First-principles data

Compound & Space group & Functional & Remark & Result \\
\hline
Co$_{2}$Al$_{2}$PbSi & Imma, #74 & r2SCAN & another spin order may be lower & total spin moment 1.15 μB per formula unit \\
Cu$_{2}$ZnSnSe$_{2}$S$_{2}$ & Fmm2, #42 & r2SCAN & - & net magnetisation 0.00 μB per formula unit \\